First-principles data

With r2SCAN+rVV10, we obtain for gold tin selenide (AuSn<sub>2</sub>Se<sub>4</sub>) [Cc, no. 9] a G-modulus of 16.1 GPa, an E of 43.4 GPa, a negative ratio of transverse to axial strain of 0.35, a density of 6.96 g cm⁻³, a bulk modulus under hydrostatic loading of 45.1 GPa and an A<sub>U</sub> of 1.0.